First-principles data

When Li3ScBi2 [I-42d] is calculated with r2SCAN+rVV10, the unit cell volume is 610.6 Å³ and the number of atoms in the cell is 24.
We ran r2SCAN+rVV10 on TaNiB2 [Pnma] and found that its unit-cell volume (Z = 4) is 150.6 Å³.
When YNi2B2C [I4/mmm] is calculated with DFT (PBEsol), the cell volume V (Z = 2) is 126.7 Å³.
When Li3TaO4 [I-42m] is calculated with hybrid DFT (HSE06), the unit cell volume (Z = 2) is 182.6 Å³ and the volume per atom is 11.41 Å³.
We ran DFT (r2SCAN) on Ga6N4PAs [P3m1] and found that its unit-cell volume (12 atoms) is 172.2 Å³.
We ran DFT (r2SCAN) on Er2FeIr3 [P63/mmc] and found that its unit cell volume is 206.0 Å³ and its number of formula units Z is 2.
When WMoN2 [P-6m2] is calculated with BLYP, the cell volume (4 atoms) is 42.85 Å³ and the volume per atom is 10.71 Å³.
We ran r2SCAN+rVV10 on MnScSb2O6 [P-1] and found that its conventional cell volume is 308.0 Å³ and its number of atoms in the cell is 20.
When SbNbC2 [P63mc] is calculated with rev-vdW-DF2, the cell volume is 150.4 Å³ and the number of atoms in the cell is 8.
When NbPtNi4 [F-43m] is calculated with AM05, the volume of the unit cell is 286.4 Å³ and the number of atoms in the cell is 24.
We ran DFT (PBEsol) on MoIr [P4/mmm] and found that its unit cell volume (2 atoms) is 29.08 Å³ and its volume per atom is 14.54 Å³.
When YAgCdP2 [P3m1] is calculated with BEEF-vdW, the unit-cell volume is 107.0 Å³ and the number of formula units Z is 1.
When Mg3MnSe2Te2 [R3m] is calculated with LDA+U (remark: not the ground state), the cell volume V (hexagonal axes, 24 atoms) is 685.6 Å³.
We ran DFT (r2SCAN) on AgVTeO6 [P-31c] and found that its cell volume V is 226.4 Å³, its number of formula units Z is 2 and its volume per atom is 12.58 Å³.
We ran SevenNet-0 (machine-learned potential) on Na2AgCuTe2 [P-6m2] and found that its cell volume is 158.9 Å³ and its number of atoms in the cell is 6.
We ran HSE06+D3 on NbOCl2 [C2/m] and found that its cell volume V (Z = 4) is 327.0 Å³.
We ran r2SCAN+rVV10 on HgCdTe2 [P-4m2] and found that its cell volume is 138.6 Å³, its number of formula units Z is 1 and its volume per atom is 34.66 Å³.
When CaW6O18 [P6/mmm] is calculated with DFT (PBEsol), the unit-cell volume (Z = 1) is 359.9 Å³.
When ZrTiGe [P-62m] is calculated with MACE-MPA-0 (machine-learned potential), the cell volume is 161.9 Å³ and the number of formula units Z is 3.
When CaF2 [Fm-3m] is calculated with revPBE, the volume of the conventional unit cell is 172.7 Å³ and the number of formula units Z is 4.
When Ti6AgAu [Pm-3] is calculated with DFT (r2SCAN), the volume of the conventional unit cell (Z = 1) is 133.0 Å³.
When Au3Ge [Pmmn] is calculated with DFT (r2SCAN), the volume of the conventional unit cell (8 atoms) is 142.2 Å³.
When SrZnP2 [Pnma] is calculated with DFT (r2SCAN), the cell volume (Z = 4) is 336.8 Å³.
When Li2MnGeBr6 [R3] is calculated with r2SCAN+U+rVV10, the unit-cell volume (hexagonal axes, 30 atoms) is 746.4 Å³.
We ran DFT (PBE) on Pb [Fm-3m] and found that its conventional cell volume is 127.4 Å³ and its number of atoms in the cell is 4.
When Rb10Se4S [I4/m] is calculated with r2SCAN+rVV10, the unit cell volume is 1244 Å³ and the number of formula units Z is 2.
We ran hybrid DFT (HSE06) on FrLi3S2 [P-3m1] and found that its cell volume (Z = 1) is 204.2 Å³.
When Pb3STeSe [C2/m] is calculated with DFT (r2SCAN), the unit cell volume (24 atoms) is 725.1 Å³.
When tetragonal InTe [I4/mcm] is calculated with HISS, the unit cell volume is 526.9 Å³, the number of formula units Z is 8 and the volume per atom is 32.93 Å³.
When NaAgInGaTe4 [I-4] is calculated with hybrid DFT (HSE06), the unit cell volume is 547.1 Å³ and the number of formula units Z is 2.
We ran EAM (force field) on Ag [Fm-3m] and found that its conventional cell volume (4 atoms) is 68.41 Å³.
We ran DFT (PBEsol) on NbAl5 [R-3c] and found that its volume of the unit cell (hexagonal axes) is 578.2 Å³, its number of atoms in the cell is 36 and its volume per atom is 16.06 Å³.